First-principles data

At the DFT (r2SCAN) level, stoichiometric AuIn2 shows a ΔV/V on formation from the elements of 1.14 %, a formation energy relative to the pure elements of -90.3 kJ/mol, an energy relative to competing phases of -57 kJ/mol, a Young's modulus (Y) of 62.7 GPa, a bulk modulus B of 67 GPa and a G of 23 GPa.
According to PBEsol+DMFT, Pd4S [P-421c, #114] has a Sommerfeld parameter γ of 6.340 mJ/(mol K²).
At the DFT (r2SCAN) level, Y3Ru4Ga4 [I-43m, #217] shows an energy above the ground-state hull of 73 meV atom⁻¹, a cohesive energy Ec of 4.94 eV atom⁻¹, an electronic density of states at the Fermi level N(EF) of 0.68 per eV per atom, an unrenormalised electronic heat capacity coefficient of 17.6 mJ/(mol K²) and a mass per unit volume of 7.35 g cm⁻³.
At the PBEsol+DMFT level, Ta5Mo(110) [P4/mmm, #123] (4.6 Å film) shows a Sommerfeld parameter γ of 21.558 mJ/(mol K²).
According to DFT (r2SCAN), Sr2MgAu4In3 [P-4m2] has an energy above the ground-state hull of 41 meV atom⁻¹, a cohesive energy Ec of 3.24 eV atom⁻¹, an electronic density of states at the Fermi level N(EF) of 0.54 per eV per atom, an unrenormalised electronic heat capacity coefficient of 12.7 mJ/(mol K²), a mass per unit volume of 8.89 g cm⁻³ and a formation energy per atom including spin-orbit coupling of -0.636 eV atom⁻¹.
According to DFT (r2SCAN), V8Cr2Mn [C2/m, #12] has an energy above the ground-state hull of 35 meV atom⁻¹, a cohesive energy Ec of 4.33 eV atom⁻¹, an electronic density of states at the Fermi level N(EF) of 1.05 per eV per atom, an unrenormalised electronic heat capacity coefficient of 27.2 mJ/(mol K²) and a mass per unit volume of 6.77 g cm⁻³.
According to DFT (r2SCAN), MnCoAs6 [C2/m] has an energy above the ground-state hull of 48 meV atom⁻¹, a cohesive energy Ec of 3.35 eV atom⁻¹, an electronic density of states at the Fermi level N(EF) of 0.33 per eV per atom, an unrenormalised electronic heat capacity coefficient of 6.16 mJ/(mol K²) and a mass per unit volume of 6.36 g cm⁻³.
According to DFT (r2SCAN), CrMnFe2 [P4mm, #99] has an energy above the ground-state hull of 76 meV atom⁻¹, a cohesive energy Ec of 3.94 eV atom⁻¹, an electronic density of states at the Fermi level N(EF) of 0.61 per eV per atom, an unrenormalised electronic heat capacity coefficient of 5.76 mJ/(mol K²) and a mass per unit volume of 7.29 g cm⁻³.
According to DFT (r2SCAN), Cs2TmZn3F12 [R-3m, #166] has an energy above the ground-state hull of 11 meV atom⁻¹, an electronic density of states at the Fermi level N(EF) of 0.19 per eV per atom, an unrenormalised electronic heat capacity coefficient of 8.3 mJ/(mol K²) and a mass per unit volume of 4.83 g cm⁻³.
According to DFT (r2SCAN), BaMn2C2 [I4/mmm, #139] has an energy above the ground-state hull of 43 meV atom⁻¹, a cohesive energy Ec of 4.81 eV atom⁻¹, an electronic density of states at the Fermi level N(EF) of 0.22 per eV per atom, an unrenormalised electronic heat capacity coefficient of 2.60 mJ/(mol K²) and a mass per unit volume of 5.89 g cm⁻³.
According to PBEsol+DMFT, Ni2AuCd [P4/mmm] has a Sommerfeld parameter γ of 14.568 mJ/(mol K²).
At the DFT (r2SCAN) level, Fe3Al [P63/mmc] shows an energy above the ground-state hull of 50 meV atom⁻¹, a cohesive energy Ec of 4.53 eV atom⁻¹, an electronic density of states at the Fermi level N(EF) of 0.46 per eV per atom, an unrenormalised electronic heat capacity coefficient of 4.32 mJ/(mol K²) and a mass per unit volume of 6.59 g cm⁻³. As measured, Fe3Al (Fm-3m) has a density of 6.72 g/cm³.
According to PBEsol+DMFT, MgLaNi2Si2(11-20) [P-3m1, #164] (4.1 Å film) has a Sommerfeld parameter γ of 13.632 mJ/(mol K²).
According to r2SCAN+rVV10, BSe [R-3m] has a phonon entropy Sph(50 K) of 2.2 J/(mol K), a phonon entropy Sph(100 K) of 9.2 J/(mol K), a phonon entropy Sph(200 K) of 24.2 J/(mol K), a phonon entropy Sph(298 K) of 36.8 J/(mol K), a phonon entropy Sph(600 K) of 65.4 J/(mol K) and a phonon entropy Sph(1000 K) of 89.4 J/(mol K).
At the r2SCAN+rVV10 level, Pa2Se4Br [Ima2] shows an energy above the ground-state hull of 35 meV atom⁻¹, a cohesive energy Ec of 5.26 eV atom⁻¹, an electronic density of states at the Fermi level N(EF) of 0.25 per eV per atom, an unrenormalised electronic heat capacity coefficient of 4.13 mJ/(mol K²), a mass per unit volume of 7.15 g cm⁻³ and a formation energy per atom including spin-orbit coupling of -1.555 eV atom⁻¹.
At the r2SCAN+U level, NiFeTa4O12 [Cmmm, #65] shows a phonon entropy Sph(50 K) of 29 J/(mol K), a phonon entropy Sph(100 K) of 92 J/(mol K), a phonon entropy Sph(200 K) of 232 J/(mol K), a phonon entropy Sph(298 K) of 356 J/(mol K), a phonon entropy Sph(600 K) of 625 J/(mol K) and a phonon entropy Sph(1000 K) of 842 J/(mol K).